formula & space group & functional & electron-phonon coupling strength \\
\hline
La$_4$PtZn & Pmn2$_1$ & linear response in r²SCAN & 1.08 \\
Li$_2$HgAl & F$\bar{4}$3m & linear response in PBEsol & 0.33 \\
CaPtBi & F-43m & linear response in PBEsol & 0.46 \\
epsilon-NiIn & P6/mmm & linear response in PBEsol & 0.18 \\